Computed values

Within MACE-MPA-0 (machine-learned potential), orthorhombic strontium zirconium titanium oxide Sr2ZrTiO6 [Pmm2] is found to have a cell volume V of 138.0 Å³ and a number of formula units Z of 1.
rhombohedral intermetallic Cs2Au5In8 [R-3m] was studied in DFT (r2SCAN), where its cell volume V (hexagonal axes, 45 atoms) equals 1319 Å³ and its volume per atom equals 29.31 Å³.
Within MACE-MPA-0 (machine-learned potential), monoclinic Ga3In2N4Sb [Cm] is found to have a cell volume V (20 atoms) of 319.3 Å³.
Within DFT (r2SCAN), cubic hafnium osmium iridium germanide Hf4Os6IrGe6 [Im-3m] is found to have a cell volume V (Z = 2) of 539.6 Å³ and a volume per atom of 15.87 Å³.